Simulation summary

* Zr2TaNbGe2 (space group Immm), -1.2% biaxial strain in the (001) plane: PBEsol+DMFT electronic specific-heat coefficient γ 6.678 mJ/(mol K²)
* non-crystalline Se-Ge-S (9 at.% Ge and 8 at.% S, balance Se): r2SCAN+rVV10 (remark: a learned potential made the glass) phonon contribution to the entropy at 300 K 5.15 k_B per atom, zero-point energy 26.9 meV atom⁻¹
* ScTiFeSi2 (space group C2/m, monoclinic): r²SCAN hull distance 93 meV atom⁻¹, cohesive energy 5.19 eV atom⁻¹, DOS(EF) 0.66 per eV per atom, bare Sommerfeld coefficient 7.75 mJ/(mol K²), mass density 4.51 g/cm^3
* CsLi2Cu2Br6 (space group C2/m, monoclinic): r2SCAN+U+rVV10 hull distance 33 meV atom⁻¹, DOS(EF) 0.11 per eV per atom, bare Sommerfeld coefficient 2.8 mJ/(mol K²), mass density 4.43 g/cm^3
* non-crystalline Al-Si-Ca-O (cation ratio Al:Si:Ca = 57:36:7): r2SCAN+rVV10 (remark: a learned potential made the glass) phonon contribution to the entropy at 300 K 1.71 k_B per atom, zero-point energy 94.6 meV atom⁻¹
* MnV(PO4)2F2 (space group P-1, triclinic): r2SCAN+U vibrational entropy S_vib at T = 50 K 13 J/(mol K), vibrational entropy S_vib at T = 100 K 52 J/(mol K), vibrational entropy S_vib at T = 200 K 143 J/(mol K), vibrational entropy S_vib at T = 298 K 224 J/(mol K), vibrational entropy S_vib at T = 600 K 414 J/(mol K), vibrational entropy S_vib at T = 1000 K 578 J/(mol K)
* wurtzite BeTe (space group P63mc, hexagonal): r²SCAN CV,m at 50 K 12.2 J/(mol K), CV,m at 100 K 22.0 J/(mol K), CV,m at 200 K 34.8 J/(mol K), CV,m at 298 K 41.4 J/(mol K), CV,m at 600 K 47.4 J/(mol K), CV,m at 1000 K 49.0 J/(mol K)
* La2Mg4CoIr (space group Amm2, orthorhombic): r²SCAN hull distance 67 meV atom⁻¹, cohesive energy 3.57 eV atom⁻¹, DOS(EF) 0.53 per eV per atom, bare Sommerfeld coefficient 10.08 mJ/(mol K²), mass density 5.63 g/cm^3, E_form (SOC) -0.248 eV atom⁻¹
* Pt6ZnSb (space group P4/mmm, tetragonal): r²SCAN hull distance 18 meV atom⁻¹, cohesive energy 5.07 eV atom⁻¹, DOS(EF) 0.51 per eV per atom, bare Sommerfeld coefficient 9.52 mJ/(mol K²), mass density 18.02 g/cm^3, E_form (SOC) -0.280 eV atom⁻¹
* CoRh5Al6 (space group Immm, orthorhombic): r²SCAN hull distance 8 meV atom⁻¹, cohesive energy 5.51 eV atom⁻¹, DOS(EF) 0.27 per eV per atom, bare Sommerfeld coefficient 7.6 mJ/(mol K²), mass density 7.84 g/cm^3
* Nb5B2S2 (space group Cmce, orthorhombic): r²SCAN hull distance 98 meV atom⁻¹, cohesive energy 6.42 eV atom⁻¹, DOS(EF) 0.49 per eV per atom, bare Sommerfeld coefficient 10.44 mJ/(mol K²), mass density 7.28 g/cm^3
* L12 TiNi3: PBEsol+DMFT electronic specific-heat coefficient γ 3.528 mJ/(mol K²)